DFT results

We ran r2SCAN on tetragonal Bi₂Ra₃O₆ (I4/mmm) and found that its unit cell volume is 446.4 Å³ and its number of formula units Z is 2.
We ran PBE on 2H-gallium(III) arsenide and found that its unit cell volume (4 atoms) is 95.92 Å³.
We ran MACE-MPA-0 (machine-learned potential) on orthorhombic indium tantalate (InTaO₄) (Cmmm) and found that its unit cell volume (12 atoms) is 154.3 Å³.
When orthorhombic ordered Ga₀.₂₅Al₀.₇₅N (Amm2) is calculated with PBEsol, the unit cell volume is 171.3 Å³ and the number of atoms in the cell is 16.
We ran PBEsol on tetragonal CrW₄ (I4/m) and found that its unit cell volume (Z = 2) is 148.7 Å³ and its volume per atom is 14.87 Å³.
We ran r2SCAN on Pd3Se2 (Cmcm) and found that its unit cell volume is 344.7 Å³, its number of formula units Z is 4 and its volume per atom is 17.23 Å³.
When tetragonal RhMo₂Ti₃ (P4/mmm) is calculated with rev-vdW-DF2, the unit cell volume (6 atoms) is 91.34 Å³.
When triclinic C₂₆H₂₉HgNO₃ (P1) is calculated with r2SCAN+rVV10, the unit cell volume is 534.6 Å³ and the number of atoms in the cell is 60.
When cinnabar (HgS) (P3221) is calculated with r2SCAN+D3(BJ), the unit cell volume (Z = 3) is 144.4 Å³.
We ran r2SCAN on tetragonal Zn₂CuO₃ (P-4m2) and found that its unit cell volume is 137.9 Å³ and its number of formula units Z is 2.
When monoclinic Sr₂Ge₄Te₅S (C2/m) is calculated with PBEsol, the unit cell volume is 673.4 Å³, the number of formula units Z is 2 and the volume per atom is 28.06 Å³.
We ran PBEsol on zinc-blende silver(I) iodide and found that its unit cell volume (8 atoms) is 268.3 Å³.
When rhombohedral PtReB (R-3m) is calculated with r2SCAN, the unit cell volume (hexagonal axes, 18 atoms) is 218.0 Å³.
We ran r2SCAN on RbTiBr3 (P63/mmc) and found that its unit cell volume (Z = 2) is 311.8 Å³ and its volume per atom is 31.18 Å³.
When cubic zinc metasilicate (ZnSiO₃) (Pm-3m) is calculated with HSE06, the unit cell volume (5 atoms) is 42.72 Å³ and the volume per atom is 8.544 Å³.
When rhombohedral YRbSeTe (R3m) is calculated with LDA, the unit cell volume (hexagonal axes, Z = 3) is 379.0 Å³ and the volume per atom is 31.58 Å³.